DFT results

- GeIrSe (space group #4), Sb on the Se site, site 2a: 0.15 0.75 0.62: r2SCAN with HSE06 band edges transition level ε(0/1-) measured from the VBM 0.01 eV, transition level ε(0/1-) measured down from the CBM 1.34 eV
- Ca₄RuAg (space group #15): DFT-r2SCAN formation energy from the elements -0.04 eV/atom
- SrAg₂ScF₈ (space group #2): DFT-r2SCAN bulk modulus 49 GPa
- LaLi₃Al₂ (space group #191), uniaxial strain ε = -0.5% along [112̄0]: DFT-r2SCAN atomic volume 22.2 Å³/atom